Simulation summary

- Sc6InGa5 [No. 71]: DFT (r2SCAN) elastic stiffness C44 69.4 GPa, elastic stiffness C55 9.9 GPa, elastic stiffness C66 69.2 GPa
- Hf2RhZn [P4/mmm]: PBEsol+DMFT largest persistent d-electron local moment in the paramagnet 0.078 μB, maximum instantaneous local moment of a d shell 1.231 μB, effective mass enhancement 1.038
- Ca4Au10In3 [No. 64]: DFT (r2SCAN) mean Bader basin volume V_Bader of Ca 12.9 Å^3, mean Bader basin volume V_Bader of Au 24.8 Å^3, mean Bader basin volume V_Bader of In 18.9 Å^3
- VMnFeIn [F-43m]: PBEsol+DMFT largest persistent d-electron local moment in the paramagnet 1.136 μB, maximum instantaneous local moment of a d shell 2.283 μB, effective mass enhancement 1.981
- Sc3Sb2Te [No. 71]: DFT (r2SCAN) a-axis plasma energy 3.6 eV, ħω_p,b 3.8 eV, plasma frequency ω_p along c 3.6 eV
- C7H13CoN6 [No. 11]: r2SCAN+rVV10 density 1.55 g/cm^3
- InAlS3 [P63/mmc]: PET-MAD-S 1.6 (machine-learned potential) K_0 86 GPa
- Li8TaNb7O24 [No. 146], n-type conduction: r2SCAN + spin-orbit coupling thermopower S with 1e+18 carriers/cm³ at 600 K -811 μV K⁻¹, thermopower S with 1e+19 carriers/cm³ at 600 K -612 μV K⁻¹, thermopower S with 1e+20 carriers/cm³ at 600 K -415 μV K⁻¹, thermopower S with 1e+21 carriers/cm³ at 600 K -221 μV K⁻¹